Computed values

* monoclinic Ba6RhSe2Br3 [C2/m, #12]: r²SCAN+rVV10 saturation magnetization 0.046 T, degree of spin polarisation at the Fermi energy 36 %
* cubic LaMgCuIn [F-43m, #216]: r²SCAN cell volume per atom 23.5 A^3/atom
* orthorhombic ScGaAlN3 [Imm2, #44], uniaxially strained by -0.75% along [010]: SCAN+rVV10 cell volume per atom 9.7 A^3/atom
* NiScGaO4 [Imma], at 300 K: r²SCAN+U frequency at 50% cumulative lattice thermal conductivity for 100 nm grains 114 cm-1, frequency at 90% cumulative lattice thermal conductivity for 100 nm grains 286 cm-1
* monoclinic TaNb2Mo3 [P2/m, #10]: HSEsol cell volume per atom 16.2 A^3/atom
* tetragonal IrO2 [P42/mnm, #136], (1 1 0) surface plane, O termination above Ir2O2: r²SCAN work function 6.02 eV
* tetragonal Ti2V5Al [P4/mmm, #123], double counting: fixed, bands: pbesol, kelvin: 600: PBEsol+DMFT at 600 K with a fixed double counting, paramagnetic E_g (DMFT, paramagnetic) 0.0 eV, ratio of the DMFT effective mass to the band mass 1.55, linear specific-heat coefficient γ (DMFT, per f.u.) 55.8 mJ/(mol K²), maximum persistent local magnetic moment along one axis in the paramagnetic state (DMFT) 0.76 μ_B, largest single-axis instantaneous local moment from dynamical mean-field theory 2.11 μ_B
* half-Heusler TiPtGe [F-43m]: GGA-PBEsol calculated VBM–CBM gap 0.88 eV